First-principles data

With r2SCAN+rVV10 and r2SCAN, we obtain for BaYCuTe3 (Cmcm, orthorhombic) a position of the strongest Raman peak of 55 cm⁻¹, a percentage share of the strongest Raman line in the spectrum's area of 22, a differential Raman cross section per unit volume of the strongest line of 440 ×10⁻⁹ per cm per sr, a Raman scattering efficiency dS/dΩ summed over all modes of 2000 ×10⁻⁹ per cm per sr and an average high-frequency dielectric constant ε_∞ of 8.12. With r2SCAN+rVV10, we obtain for Fr8CmO6 (P-1, triclinic) an E_form of -1.52 eV atom⁻¹. Calculations on LiI (P-3m1) (+1% uniaxial strain along [1-100], other dimensions held) with rVV10 yield a calculated E_g^dir of 3.721 eV. In the lab, unstrained LiI (NaCl structure, Fm-3m) shows a band gap of 6.1 eV. Calculations on Ag2HgSnTeSe3 (Cm, monoclinic) with r2SCAN+rVV10 (remark: without LO-TO splitting) yield a highest optical phonon frequency at Γ of 229 cm⁻¹.